Crystal; Symmetry; Functional; Nearest neighbours (Ni–Zn) [Å]; Nearest neighbours (Sr–Ni) [Å]
Sr-Ni-Zn compound SrNiZn; P6̄m2; r²SCAN; 2.41; 3.27